Simulation summary

Within r2SCAN+rVV10, the (001) facet of BiCsMg (space group P4/nmm) is found to have a surface IP of 1.7 eV.

Within HSE06 hybrid DFT, the (10-1) facet of O3Rb (space group P2_1/c) (O termination above Rb, from the bulk band edges) is found to have a surface IP of 6.0 eV.

Within r2SCAN meta-GGA, the (100) facet of rock-salt BaTe is found to have a surface IP of 4.5 eV. As measured, BaTe (cubic, Fm-3m) has a surface ionisation energy of 4.8 eV (298 K, photoelectric threshold).

The (10-1) facet of Mg5NiO6 (space group C2/m) (Mg5NiO6 termination above Mg5NiO6, from the bulk band edges) was studied in HSE06 hybrid DFT, where its surface IP equals 5.8 eV.